Calculated properties

Within DFT-LDA, Sr₆SeSTe₄ in C2/m (remark: doubtful: it includes the strain energy of another functional's geometry) is found to have a formation energy referenced to the P-3m1 phases of Sr₃SeTe₂ and Sr₃STe₂ of 1.116 meV per atom.